the (11-26) rhombohedral Ba2La2MgTi3O12 surface in R-3, rhombohedral was studied in r²SCAN, where its specific surface energy equals 1.11 J/m². the (001) tetragonal RaAg2GeS4 surface in I-42m, tetragonal was studied in r²SCAN (remark: may be polar), where its specific surface energy equals 0.71 J/m². Within r²SCAN+rVV10, the (001) surface of BaLa2CdSe5 in I4/mcm is found to have a specific surface energy of 0.67 J/m². The (010) surface of ZrTiSiGe in Pm (9.2 Å film) was studied in r²SCAN, where its specific surface energy equals 1.65 J/m². The (100) surface of RbAgInCl6 in C2 (13.8 Å film) was studied in MS0 (remark: doubtful: it includes the strain energy of another functional's geometry), where its specific surface energy equals 0.10 J/m². The (110) surface of Ag5Zn2Ga4 in C2/m (9.0 Å film) was studied in GGA-PBEsol, where its specific surface energy equals 0.76 J/m². The (0001) surface of KGa5SnP6 in P3m1 was studied in r²SCAN (remark: may be polar), where its specific surface energy equals 0.43 J/m². The (10-1) surface of Ti6ON5 in C2/m was studied in r²SCAN+rVV10, where its specific surface energy equals 1.80 J/m². the (100) monoclinic Sr4SnN4 surface in P2_1/c, monoclinic was studied in r²SCAN, where its specific surface energy equals 0.86 J/m². Within r²SCAN+rVV10, the (101) surface of BiScO4 in P2/c is found to have a specific surface energy of 1.27 J/m². The (100) surface of Tl2Hg3S4 in C2/c (ending in TlS over S) was studied in r²SCAN+rVV10, where its specific surface energy equals 0.37 J/m². the (10-11) C40 TaSi2 surface was studied in r²SCAN+rVV10, where its specific surface energy equals 2.26 J/m². The (001) surface of Ti4NiGa10Ge in I4/mmm (no spin) was studied in r²SCAN, where its specific surface energy equals 0.96 J/m². Within r²SCAN+rVV10, the (011) orthorhombic Na2PdSe2 surface in Cmc2_1, orthorhombic (remark: may be polar) is found to have a specific surface energy of 0.57 J/m². The (20-21) surface of RuPt in P-6m2 was studied in GGA-PBEsol, where its specific surface energy equals 2.43 J/m². the (0001) trigonal ScTi2Ru3 surface in P-3m1, trigonal was studied in r²SCAN, where its specific surface energy equals 2.50 J/m². the (110) orthorhombic Ag3PTe4 surface in Pmn2_1, orthorhombic (11.3 Å film) was studied in r²SCAN+SOC (remark: doubtful: it includes the strain energy of another functional's geometry), where its specific surface energy equals 0.10 J/m². Within r²SCAN, the (130) orthorhombic NbPtAl surface in Cmcm, orthorhombic is found to have a specific surface energy of 2.12 J/m². the (001) orthorhombic LaGaSe2 surface in Cmcm, orthorhombic (8.4 Å film) was studied in HSE (remark: doubtful: it includes the strain energy of another functional's geometry), where its specific surface energy equals 0.97 J/m². the (100) tetragonal BiAl2S4 surface in P4/nnc, tetragonal (top layer 2 S, then BiAl2) was studied in r²SCAN, where its specific surface energy equals 0.29 J/m². Within r²SCAN, the (120) perovskite NaSbO3 surface is found to have a specific surface energy of 1.43 J/m². the (0001) rhombohedral TlYTe2 surface in R-3m, rhombohedral (top layer half a plane of Tl, then Te) was studied in r²SCAN+rVV10, where its specific surface energy equals 0.32 J/m². Within r²SCAN, the (311) surface of CaGe(PO4)2 in C2/c is found to have a specific surface energy of 0.71 J/m². Within r²SCAN, the (001) tetragonal Mg3MnTe4 surface in I-42m, tetragonal is found to have a specific surface energy of 0.51 J/m². Within r²SCAN, the (01-11) trigonal ordered Cd0.2Zn0.8S surface in P3m1, trigonal (remark: may be polar) is found to have a specific surface energy of 0.56 J/m². Within r²SCAN+rVV10, the (201) cubic BaCuGe surface in P2_13, cubic is found to have a specific surface energy of 0.82 J/m². The (110) surface of rutile MoO2 in P42/mnm (6.9 Å film) was studied in PET-MAD-S 1.6 (machine-learned potential), where its specific surface energy equals 1.31 J/m². The (010) surface of KAgP2O6 in P21/c was studied in r²SCAN, where its specific surface energy equals 0.34 J/m². The (110) surface of Rh2CuAl in Fm-3m (8.3 Å film) was studied in GGA-PBEsol, where its specific surface energy equals 2.18 J/m². Within r²SCAN+rVV10, the (010) monoclinic C2H10CdCl4N2 surface in P2_1/c, monoclinic (top layer HCl, then H) is found to have a specific surface energy of 0.29 J/m². the (210) tetragonal BaTe3 surface in P-42_1m, tetragonal was studied in r²SCAN, where its specific surface energy equals 0.34 J/m². the (100) tetragonal Cu6CdFe2Sn3S12 surface in I-4, tetragonal was studied in r²SCAN, where its specific surface energy equals 0.96 J/m².